At the HSE06 with spin-orbit coupling, on the junction's k-mesh level, Cd2SnSiN4 (Pmn2_1) shows a calculated junction material's electronic gap including spin–orbit effects of 1.34 eV.